Computed values

Crystal	Symmetry	Case	Method	Remark	Result	measured
calcium tin antimonide CaSn2Sb2	R-3m, no. 166	-	r2SCAN+rVV10	-	theoretical bandgap 0.00 eV	-
InSbS3	Pnma, no. 62	indium-on-antimony antisite defect (InSb), under the most favorable growth conditions for the defect	r2SCAN+rVV10 with HSE06 band edges	-	formation energy at the VBM for charge state +2 -0.23 eV; formation energy at the VBM for charge state +1 0.77 eV; formation energy at the VBM for charge state 0 0.72 eV; formation energy at the VBM for charge state -1 2.43 eV; formation energy at the VBM for charge state -2 4.23 eV	-
Sc6BBi2	Fm-3m, no. 225	-	r2SCAN	-	zz component of the Sc electric-field-gradient tensor in its principal axis system -8.36 ×10²¹ V/m²; ηQ(Sc) 0.00; absolute value of eQV_zz/h at the scandium nucleus 44.5 MHz; highest nuclear quadrupole resonance frequency of scandium 9.53 MHz; zz component of the B electric-field-gradient tensor in its principal axis system 0.00 ×10²¹ V/m²; zz component of the Bi electric-field-gradient tensor in its principal axis system 0.00 ×10²¹ V/m²	-
InP(110)–RhSi interface	-	-	r2SCAN with HSE06 band edges	this method failed a lab check: a barrier's change between two contacts on one III–V crystal; this method failed a lab check: a barrier's change between two nitrides or other such compounds on Si or Ge	Ec − EF at the interface 0.39 eV; EF − Ev at the interface 0.95 eV	-
strontium silicide Sr3Si4	P4_2/mnm, no. 136	-	r2SCAN	-	G-modulus 26.2 GPa; Young's modulus (Y) 64.9 GPa; Poisson ratio (ν) 0.24; D_calc 3.28 g/cm^3; bulk modulus B 41.1 GPa; universal elastic anisotropy index 0.33	-
intermetallic Ta4NiIr	I422, no. 97	-	r2SCAN	-	C11 360 GPa; C12 224 GPa; C13 152 GPa; C33 427 GPa; C44 94.6 GPa; C66 48.8 GPa	-
YAgTe2	P3m1	-	r2SCAN+rVV10	-	splitting of the top two valence bands 0.00 eV	-
barium nickel ruthenium oxide Ba3NiRu2O9	P6_3/mmc, no. 194	-	r2SCAN+U	-	max. atomic-sphere spin moment ms 1.72 Bohr magnetons; E(best non-AM order) − E(best AM order) -3.3 meV per magnetic atom	-
ordered Rb0.5Na0.5LaBr4	P2/m, no. 10	-	r2SCAN+rVV10	-	me* along b 34 m₀	-
zavaritskite (BiOF)	P4/nmm, no. 129	-	HSE06	-	theoretical smallest direct band-gap energy Eg,dir 4.51 eV; theoretical band gap including spin-orbit coupling 4.04 eV; theoretical direct band gap with SOC 4.04 eV	band gap = 3.6 eV (direct)
strontium gold antimonide SrAuSb	P6_3/mmc, no. 194	-	r2SCAN+rVV10	-	imaginary dielectric function ε2 (interband only) at 3 eV 10; imaginary dielectric function ε2 (interband only) at 5 eV 6.0	-
La5GaSe4	I4/m	-	phonons alone in r2SCAN, at 300 K	-	conduction-electron mean free path at 300 K calculated with r2SCAN plus any correction for spin-orbit interaction 7.7 nm; intrinsic (phonon-limited) resistivity ρ at 300 K 36.84 μΩ·cm	-